DFT results

Calculations on C$_6$H$_{14}$N$_8$NiO$_2$ (P2$_1$/c) with r2SCAN+rVV10 yield a hole mass (at 2° from a) of 3.5 m_e.
Calculations on TlOsBr6 (C2/c) with r2SCAN+rVV10 yield a hole mass (along a) of 1.1 m_e, a hole mass (along b) of 1.3 m_e and a hole mass (normal to the ab plane) of 2.0 m_e.
With r2SCAN+rVV10, we obtain for CaPuBr$_6$ (R$\bar{3}$) a hole mass (in the ab plane) of 5.1 m_e and a hole mass (along c) of 1.1 m_e.
Calculations on Li3Pm2DyTe6 (C2/m, no. 12) with r2SCAN+rVV10 yield a hole mass (normal to the ab plane) of 0.24 m_e, a hole mass (along b) of 1.4 m_e and a hole mass (along a) of 1.4 m_e.